First-principles data

cubic Mn<sub>2</sub>CoIn (F-43m, #216), neutral antisite indium on the manganese sublattice (next to 4 Co and 4 Mn), 32-atom supercell, referenced to the pure elements by r2SCAN (remark: doubtful: the run may have ended in a false, metastable or unconverged electronic or spin state) => defect formation energy 3.72 eV
orthorhombic TiFeNiIr (Pmmm, #47) by r2SCAN => CIE 1976 lightness 85, a* (CIELAB colour) -2, CIELAB b* 1, C* value in CIELAB color space 2
orthorhombic CaPb<sub>2</sub>O<sub>3</sub> (Pnma, #62) by strained cells' levels (r²SCAN, without spin-orbit coupling) => deformation potential E<sub>def</sub> of the valence band 1.3 eV
MgIn2F8 (C2/m) by HSE06 => calculated min. direct gap 6.44 eV, calculated band gap with SOC 6.42 eV